Simulation summary

| compound | symmetry | theory | frequency of the highest polar LO mode [cm⁻¹] |
|---|---|---|---|
| Ba2V4Te3O18 | C2/c | r²SCAN | 972 |
| CuRhGeS4 | Imma | r²SCAN | 398 |
| NaErO2 | R-3m | r²SCAN | 563 |
| CdBeTe2 | Pmc21 | r²SCAN and r²SCAN+rVV10 | 478 |
| SrAg2S2 | P-3m1 | r²SCAN | 256 |
| Ba2Zn(BO3)2 | C2/m | r²SCAN | 1331 |
| GaAlS3 | Cc | r²SCAN | 535 |
| Lu(SeO3)F | P2_1/m | r²SCAN | 907 |
| SrVTeO6 | P312 | r²SCAN and HSE06 | 729 |
| silver tetracyanoborate | P-43m | r²SCAN | 2314 |
| CuCoP2O7 | P1 | r²SCAN+U and HSE06 | 1237 |
| Cs4SnO4 | P21/c | r²SCAN and r²SCAN+rVV10 | 644 |
| LaB3O6 | C2/c | r²SCAN | 1551 |
| CsFeMo2O8 | P-3 | r²SCAN+U and HSE06 | 964 |
| NaSnP | P63mc | r²SCAN and r²SCAN+rVV10 | 325 |
| CrB2O4 | C2/c | r²SCAN+U and HSE06 | 1256 |